Calculated properties

When Pb3S2Se (P-3m1) is calculated with GGA-PBEsol, the volume of the conventional unit cell (Z = 1) is 159.4 Å³. We ran HSE on Ca2LaGaN (P4/mmm) and found that its volume of the conventional unit cell is 120.5 Å³ and its number of formula units Z is 1. When montroydite (mercury monoxide) (Pnma) is calculated with BEEF-vdW, the volume of the conventional unit cell (8 atoms) is 146.3 Å³. When MgScAu2 (P63/mmc) is calculated with GGA-PBEsol, the volume of the conventional unit cell is 151.2 Å³ and the number of formula units Z is 2. We ran GGA-PBEsol on ordered Sc0.25In0.25Al0.5N (Imma) and found that its volume of the conventional unit cell (32 atoms) is 322.8 Å³. When Rb2AuCl6 (Cmmm) is calculated with rev-vdW-DF2, the volume of the conventional unit cell (18 atoms) is 561.2 Å³. We ran r²SCAN on Cs2TaSI5 (I4mm) and found that its volume of the conventional unit cell (Z = 2) is 772.5 Å³. When ordered Mg0.25Zn0.75Se0.25S0.25Te0.5 (Cm) is calculated with MACE-MPA-0 (machine-learned potential), the volume of the conventional unit cell (16 atoms) is 425.9 Å³. We ran PET-OMAD-S (machine-learned potential) on NaGaSe2 (R-3m) and found that its volume of the conventional unit cell (hexagonal axes) is 257.1 Å³ and its number of atoms in the cell is 12. We ran r2SCAN+SOC on Sc2Te (I4/mmm) and found that its volume of the conventional unit cell is 271.7 Å³ and its number of atoms in the cell is 12. We ran MACE-MPA-0 (machine-learned potential) on CuInAl3GaO8 (R3m) and found that its volume of the conventional unit cell (hexagonal axes) is 441.1 Å³ and its number of formula units Z is 3. We ran r²SCAN on SrZn(OH)4·H2O (P-1) and found that its volume of the conventional unit cell (26 atoms) is 259.2 Å³ and its volume per atom is 9.970 Å³.